First-principles data

Calculations on Mg4IrAg3 (P4/mmm) with DFT-r2SCAN (remark: metallic, and in good metals electrons carry most of the heat) yield a Pugh ratio (K/G) of 1.96, a longitudinal speed of sound of 4.38 km/s, a transverse acoustic velocity of 2.42 km/s, a v_m of 2.69 km/s, a characteristic Debye temperature Θ of 311 K and an amorphous limit of the lattice thermal conductivity of 0.77 W/mK.
Calculations on Pb2HoAl3O8 (Pn-3m) with DFT-r2SCAN yield a rigidity modulus of 52.7 GPa, an elastic modulus of 136 GPa, a Poisson's ratio ν of 0.29, a calculated density of 6.25 g/cm^3, a bulk modulus of 110 GPa and an A_U of 0.61.
Calculations on As1 Ba2 Ga1 Pd6 (R-3m, #166) with PET-OMat-S (machine-learned potential) yield a B_0 of 77 GPa.
With DFT (LDA), we obtain for CsAsF4 (C2) (remark: doubtful: it relaxed to a cell whose proportions differ from the given one's by over 8%) an electron band mass of 1.90 m_e.